DFT results

Al3In2As5 in Pmn21; r²SCAN+rVV10; unit cell volume 495.0 Å³; number of formula units Z 2
NaC4Bi2Se in P2/m; r²SCAN+rVV10; unit cell volume 328.5 Å³; number of atoms in the cell 16
LiCa2O2Br in R-3m; r²SCAN+D4; unit cell volume (hexagonal axes, 18 atoms) 335.3 Å³
DyNd3S6 in R-3; r²SCAN+rVV10; unit cell volume (hexagonal axes, 60 atoms) 1653 Å³; volume per atom 27.55 Å³
Ga2NP in R3m; PBE; unit cell volume (hexagonal axes) 193.8 Å³; number of atoms in the cell 12
HfAu2 in I4/mmm; PBEsol; unit cell volume 107.1 Å³; number of atoms in the cell 6
Al4CoIr5 in P4/mmm; PBEsol; unit cell volume 132.0 Å³; number of formula units Z 1
chalcopyrite AlCuTe2; r²SCAN-L; unit cell volume (Z = 4) 439.7 Å³; volume per atom 27.48 Å³
BeGeAs2 in I-42d; r2SCAN; unit cell volume (Z = 4) 316.3 Å³
CdMg3KP3 in Pmm2; mBEEF; unit cell volume 191.2 Å³; number of atoms in the cell 8; volume per atom 23.90 Å³
NiAs-type MgSe; PBEsol; unit cell volume (4 atoms) 81.14 Å³
Ta12Cu3Ni in I4/mmm; PBEsol; unit cell volume (Z = 2) 516.3 Å³; volume per atom 16.13 Å³